First-principles data

Be2Zn2K2Si3O11 [Imma] was studied in DFT-r2SCAN, where its me* along a equals 0.47 m_e, its electron effective mass along b equals 0.56 m_e and its effective electron mass in the c direction equals 0.62 m_e.
In2TaBr6 [P-1] was studied in r2SCAN+rVV10, where its electron effective mass along b equals 1.0 m_e, its me* (13° from c*) equals 7.0 m_e and its effective mass of electrons at an angle of 13° to the crystallographic a axis equals 17 m_e.